First-principles data

| Formula | Space group | Case | Functional | ΔE vs. competing-phase mixture (PBEsol) [meV/atom] |
|---|---|---|---|---|
| tetragonal Cu2 O2 Sr1 | #141 | compare: mixture | PBEsol against the same mixture relaxed again | 25 |